Computed values

Ba$_2$Nb$_2$O$_7$ in Cmc2$_1$, no. 36 by GW (G₀W₀@r²SCAN) -> theoretical smallest valence-to-conduction band separation at the same k-point 5.02 eV, QP renormalization factor Z$_{VBM}$ 0.75, quasiparticle renormalization factor Z at the CBM 0.79, theoretical band gap including spin-orbit coupling 4.59 eV, theoretical min. direct gap (incl. SOC) 5.02 eV
ZnGd$_3$O in R-3m, no. 166, at the lattice parameters of MgGd$_3$O by r2SCAN -> bulk elastic modulus 59 GPa
nitrogen tetroxide in P-1, no. 2, electrons in the conduction band by r²SCAN + SOC -> 900 K Seebeck coefficient when doped to 1e+18 carriers per cubic centimeter -808 uV/K, 900 K Seebeck coefficient when doped to 1e+19 carriers per cubic centimeter -610 uV/K, 900 K Seebeck coefficient when doped to 1e+20 carriers per cubic centimeter -411 uV/K, 900 K Seebeck coefficient when doped to 1e+21 carriers per cubic centimeter -215 uV/K
Cs2AgCaCl6 in P4/mmm by HSE06 -> magnitude of the largest Ag magnetic moment within atomic spheres 0.39 μ_B, magnitude of the largest Cl magnetic moment within atomic spheres 0.17 μ_B
NaTl$_3$VCl$_6$ in R-3m, no. 166 by r²SCAN+U+rVV10 -> vanadium electric field gradient (V$_{zz}$) -0.187 ×10²¹ V/m², vanadium electric field gradient (EFG) asymmetry parameter 0.00, modulus of the vanadium nuclear quadrupole coupling e²Qq/h 0.235 MHz, highest zero-field quadrupole resonance frequency of the V nuclei 0.050 MHz, chlorine electric field gradient (V$_{zz}$) 2.69 ×10²¹ V/m², chlorine electric field gradient (EFG) asymmetry parameter 0.33
NaGdHgPb in F-43m by r2SCAN -> formation energy -0.46 eV/atom
Nb$_3$B$_2$(100) grown on La$_2$SiO$_5$(010) by r²SCAN+rVV10 (remark: this method failed a lab check: work of separation) -> ideal work of separation 1.63 J m-2
indium dibromide in Pnna, no. 52, Ga-on-In substitution (4-fold site), substitution level 1/16 by revPBE0 -> theoretical largest energy gap near the Fermi level 3.929 eV, theoretical HOMO-LUMO energy gap ΔE$_{HL}$ 3.929 eV
TiCoGe in P-62m, no. 189, under uniaxial strain of +1.6% in the [0001] direction, other dimensions fixed by r2SCAN -> net magnetization 0.16 Bohr magnetons per atom
(110) Cu$_2$CdSiS$_2$Se$_2$ surface in Fmm2, no. 42, 11.1 Å slab by r2SCAN -> average nearest-neighbour interatomic distance 2.264 Å, slab thickness between the outermost nuclei 10.88 Å, minimum distance between any two atoms 2.043 Å
CaCoZnGa$_2$ in P4/mmm, no. 123 by r2SCAN -> imaginary part of the dielectric constant due to interband transitions at 3 eV 18, imaginary part of the dielectric constant due to interband transitions at 5 eV 6.8
ScRuRhAl in F-43m, no. 216 by r2SCAN -> Sc 3d orbital occupancy per atom 1.8, centre of gravity of the occupied Sc 3d states with respect to the Fermi energy -2.38 eV, Ru 4d orbital occupancy per atom 7.6, centre of gravity of the occupied Ru 4d states with respect to the Fermi energy -1.75 eV, Rh 4d orbital occupancy per atom 8.4, centre of gravity of the occupied Rh 4d states with respect to the Fermi energy -2.50 eV
LiMo2O5(AsO4) in Pmmn, holes by HSE06 + SOC -> 300 K Seebeck coefficient when doped to 1e+18 carriers per cubic centimeter 727 uV/K, 300 K Seebeck coefficient when doped to 1e+19 carriers per cubic centimeter 528 uV/K, 300 K Seebeck coefficient when doped to 1e+20 carriers per cubic centimeter 330 uV/K, 300 K Seebeck coefficient when doped to 1e+21 carriers per cubic centimeter 138 uV/K
ordered PbS$_{0.75}$Se$_{0.25}$ in Pmm2, no. 25 by vdW-DF-C09 -> theoretical band-gap energy 0.91 eV
Ba2MoO3F4 in Cc by r2SCAN -> elastic tensor component C$_{46}$ 2.7 GPa
LaHS2 in P21/m, (010) surface, 13.2 Å film by PBEsol -> theoretical smallest direct gap 2.739 eV
K$_2$LiGaF$_6$ in Fm-3m, no. 225, Ga self-interstitial, optimal growth conditions for forming the defect by r²SCAN with HSE06 band edges -> formation energy in the +3 charge state with the Fermi level at the valence band maximum -11.72 eV, formation energy in the +2 charge state with the Fermi level at the valence band maximum -5.93 eV
NiP$_2$Se$_6$ in C2, no. 5 by HSE06 -> theoretical monolayer band gap 0.99 eV
Cd$_5$HgSe$_4$Te$_2$ in P3m1, no. 156 by r2SCAN -> formation energy -0.59 eV/atom
Sr$_3$(BO$_3$)As in P6$_3$/mmc, no. 194 by r2SCAN -> average vibrational frequency of the strontium atoms 127 cm-1, average vibrational frequency of the boron atoms 893 cm-1, average vibrational frequency of the arsenic atoms 118 cm-1, average vibrational frequency of the oxygen atoms 456 cm-1
C$_2$ClNO in P-1, no. 2 by HSE06+D3 (remark: doubtful) -> m$_h$* (harmonic average over directions) 5.208 m_e
BiOS in P4/nmm by r²SCAN+rVV10 -> net magnetization 0.00 Bohr magnetons per atom
Mg$_5$ZrPd$_6$ in Immm, no. 71 by r2SCAN -> bulk elastic modulus 108 GPa
thiospinel nickel cobalt sulfide by r2SCAN -> phonon energy at 50% accumulation of the 77 K electrical resistivity 18 meV